Computed values

Calculations on rhombohedral TiHfN2 (titanium hafnium nitride) [#166] with hybrid DFT (HSE06) yield a unit cell volume (hexagonal axes) of 125.9 Å³ and a number of formula units Z of 3.
Calculations on monoclinic CaCuP2O7 [#14] with r2SCAN0 yield a unit cell volume (44 atoms) of 513.0 Å³.
Calculations on cubic Hf3Ti3Os8Sn2 intermetallic [#221] with r2SCAN+rVV10 yield a unit cell volume (16 atoms) of 254.2 Å³.
Calculations on tetragonal La8RuAu5 intermetallic [#82] with DFT (r2SCAN) yield a unit cell volume (Z = 2) of 808.1 Å³ and a volume per atom of 28.86 Å³.
Calculations on hexagonal YFeCuNi3 intermetallic [#187] with DFT (PBEsol) yield a unit cell volume of 80.78 Å³ and a number of formula units Z of 1.
Calculations on orthorhombic GeSi2O6 [#21] with rigid-ion Morse (force field) yield a unit cell volume of 268.0 Å³ and a number of atoms in the cell of 18.
With r2SCAN+U, we obtain for triclinic K2Co(SeO4)2·2H2O [#2] a unit cell volume of 237.7 Å³ and a number of formula units Z of 1.
Calculations on trigonal Li2ThAs2 (lithium thorium arsenide) [#164] with r2SCAN+rVV10 yield a unit cell volume (5 atoms) of 110.7 Å³ and a volume per atom of 22.14 Å³.
Calculations on Ba4S3Te [Pmmm] with DFT (r2SCAN) yield a unit cell volume (8 atoms) of 287.4 Å³.
Calculations on matlockite (PbFCl) [P4/nmm] with DFT (PBEsol) yield a unit cell volume of 118.8 Å³ and a number of atoms in the cell of 6.
With hybrid DFT (HSE06), we obtain for tetragonal Sc3Pd2Pt intermetallic [#123] a unit cell volume of 107.6 Å³ and a number of formula units Z of 1.
With B3LYP, we obtain for tetragonal Ga4AsPSb2 [#82] a unit cell volume of 418.6 Å³, a number of atoms in the cell of 16 and a volume per atom of 26.16 Å³.
Calculations on monoclinic Pb3Se2Te [#12] with PET-OMAD-S (machine-learned potential) yield a unit cell volume of 361.5 Å³ and a number of atoms in the cell of 12.
With hybrid DFT (HSE06), we obtain for Mg6Ti2NbPb3 [C2/m] a unit cell volume (Z = 2) of 487.9 Å³.
With DFT (LDA), we obtain for trigonal Sb2NaTe4 [#156] a unit cell volume (Z = 1) of 224.0 Å³ and a volume per atom of 32.00 Å³.
Calculations on p-chloranil (C6Cl4O2) with SevenNet-l3i5+D3(BJ) (machine-learned potential) yield a unit cell volume (Z = 2) of 411.3 Å³.